First-principles data

Formula  Space group  Method  Lattice thermal conductivity in r2SCAN with dispersion forces at 300 K in the best direction [W/(m K)]
ilmenite-type NaNbO3  R-3  DFT (r2SCAN)  6.08